Calculated properties

Te2Se (R3m), sheet, 1 layer by DFT-LDA => calculated band gap 0.7 eV
orthorhombic LuAc2SbO7 (Imma, orthorhombic) by r2SCAN meta-GGA => mean Bader charge (Lu) 2.23 e, mean Bader charge (Ac) 2.28 e, mean Bader charge (Sb) 3.02 e, mean Bader charge (O) -1.40 e